- HgS (space group R3m): PBE cell volume V (hexagonal axes, Z = 9) 472.9 Å³
- TlInTe (space group No. 156): r2SCAN+rVV10 cell volume V (3 atoms) 98.34 Å³
- Ta₂VWN₆ (space group No. 25): r2SCAN cell volume V 97.00 Å³, number of atoms in the cell 10
- zinc-blende SnC: MACE-MPA-0 (machine-learned potential) cell volume V 128.6 Å³, number of atoms in the cell 8
- trigonal kalsilite (KAlSiO₄): PET-OMat-S (machine-learned potential) cell volume V 209.4 Å³, number of formula units Z 2, volume per atom 14.96 Å³
- BaSrZrSnO6 (space group F-43m): r2SCAN+rVV10 cell volume V (40 atoms) 560.9 Å³, volume per atom 14.02 Å³
- Na₃Li₅Si₂O₈ (space group No. 9): r2SCAN cell volume V 1529 Å³, number of atoms in the cell 144
- Co2As2O7 (space group P1): r2SCAN+U cell volume V (11 atoms) 132.6 Å³, volume per atom 12.05 Å³
- Ag₂CeBr₆ (space group No. 162): r2SCAN+rVV10 cell volume V 263.8 Å³, number of formula units Z 1
- BaYCuTe₃ (space group No. 63): r2SCAN cell volume V (24 atoms) 757.1 Å³
- half-Heusler MgNiSb (space group F-43m): PBEsol cell volume V 217.1 Å³, number of atoms in the cell 12, volume per atom 18.09 Å³
- Nb₂CN (space group No. 166): r2SCAN cell volume V (hexagonal axes) 133.0 Å³, number of formula units Z 3, volume per atom 11.08 Å³
- La₃ScIn₄ (space group No. 107): PBE cell volume V (Z = 2) 467.7 Å³
- Ba₂CoOsO₆ (space group No. 225): SevenNet-0 (machine-learned potential) cell volume V (Z = 4) 548.5 Å³
- W3Mn (space group Cmmm): PBEsol cell volume V (8 atoms) 116.8 Å³
- Sc₄Ga₅Si₃ (space group No. 8): LDA cell volume V (24 atoms) 401.2 Å³, volume per atom 16.72 Å³